Simulation summary

When PbSe₃ (#11) is calculated with optB86b-vdW, the total spin moment is 0.00 μB/formula unit. When AlCu₂Mn Heusler alloy is calculated with r2SCAN, the total spin moment is 3.84 μB/formula unit. We ran PBEsol on IrRb₂F₆ (#164) (remark: other calculations of this phase find no net moment) and found that its total spin moment is 0.98 μB/formula unit. When Cr₃Mn₃Te₂O₁₆ (#1) is calculated with r2SCAN+U, the total spin moment is 19.00 μB/formula unit. When Co6SiGe2 (P-62m) is calculated with OFR2 (remark: another spin order may be lower), the total spin moment is 5.72 μB/formula unit. When Ga₂AlMn₆Si₃ (#71) is calculated with r2SCAN (remark: another spin order may be lower), the total spin moment is 14.69 μB/formula unit. We ran HSE06 on PbHfWO6 (Pc) and found that its total spin moment is 0.00 μB/formula unit. We ran r2SCAN on NaMgBr3 (Pnma) and found that its total spin moment is 0.00 μB/formula unit. When Pb₃Fe₂Mn (#65) is calculated with r2SCAN (remark: another spin order may be lower), the total spin moment is 8.92 μB/formula unit. We ran r2SCAN+rVV10 on Al₂BaTe₄ (#40) and found that its total spin moment is 0.00 μB/formula unit. When YMo2N5 (Pnc2) is calculated with r2SCAN, the total spin moment is 0.00 μB/formula unit. When Ac₃CeK₄O₈ (#166) is calculated with r2SCAN+U, the total spin moment is 1.00 μB/formula unit.